According to DFT (r2SCAN), CuTiSnS4 (copper titanium tin sulfide) in Imma has a states at Fermi level with spin-orbit coupling of 0.29 per eV per atom.